Calculated properties

C2H9N5O7 (P-1) was studied in r2SCAN+rVV10 shifted to the HSE06 gap, where its long-wavelength refractive index equals 1.83, its optical dielectric constant equals 3.34, its refractive index n (λ = 589 nm) equals 1.93, its long-wavelength birefringence equals 0.516, its double refraction for 589 nm light equals 0.643 and its V-number equals 8.1.

the potassium uranium gold antimonide KUAu2Sb2 (P-3m1) was studied in r2SCAN+rVV10, where its net spin moment equals 0.0 μB/atom.

Free carriers (electrons) in F10SbTa (P-1) was studied in r2SCAN + spin-orbit coupling, where its S at carrier concentration 1e+18 cm⁻³ and T = 300 K equals -535 uV/K, its S at carrier concentration 1e+19 cm⁻³ and T = 300 K equals -338 uV/K, its S at carrier concentration 1e+20 cm⁻³ and T = 300 K equals -156 uV/K and its S at carrier concentration 1e+21 cm⁻³ and T = 300 K equals -31 uV/K.

LaMnInO5 (Pbam) was studied in r2SCAN+U (remark: the magnetic order is undecided), where its site magnetic moment (max.) equals 2.65 μB, its μ_0M equals 0.34 T and its energy of the lowest non-ferromagnetic order relative to the ferromagnetic state equals 0.0 meV per magnetic atom.

Within r²SCAN, Cu3S4Sb (Pmn2_1) is found to have an rms vibrational amplitude of copper along a single axis at T = 298 K of 0.124 Å, an rms vibrational amplitude of antimony along a single axis at T = 298 K of 0.091 Å and an rms vibrational amplitude of sulfur along a single axis at T = 298 K of 0.100 Å.

Within r2SCAN+rVV10 with HSE06 band edges, R3c BiFeO3(11-20) on Fm-3m Na2S(110) is found to have a VBM of BiFeO3 relative to Na2S of 0.06 eV and a CBM of BiFeO3 relative to Na2S of -0.15 eV.

La3Y3MgS8 (R-3m) was studied in r²SCAN, where its ρλ along the worst axis equals 24.3 ×10⁻¹⁶ Ω m².

the barium molybdenum oxide Ba2MoO4 (I4/mmm) was studied in SevenNet-l3i5 (machine-learned potential), where its minimum optical phonon frequency ω_min at the Γ point (imaginary modes negative) equals 75.28 1/cm.